First-principles data

CuAu-ordered AlGaAs₂ was studied in GFN1-xTB (tight binding), where its unit cell volume equals 91.21 Å³, its number of formula units Z equals 1 and its volume per atom equals 22.80 Å³.